Simulation summary

Cd3Zn2TeSe4 (Imm2, no. 44), Te self-interstitial (Te_i) / r²SCAN+rVV10 / E_bind (single Te interstitial): -1.93 eV / ΔV on adding one Te atom: 27.7 Å³ / net cell magnetic moment change ΔM for one added Te atom: 0.00 μ_B